Crystal; Space group; Functional; Heat of formation [eV atom⁻¹]; experimental value
K4NiAs2; R-3m, No. 166; r2SCAN+rVV10; -0.42; -
Ti2GeTe2; P-3c1, No. 165; r2SCAN+D4; -0.72; -
HgGeTe; P3m1, No. 156; r2SCAN+rVV10; 0.02; -
GaSe; Fm-3m, No. 225; r2SCAN+D3(BJ); -0.41; GaSe (phase not stated): formation enthalpy -38.5 kcal/mol (298 K)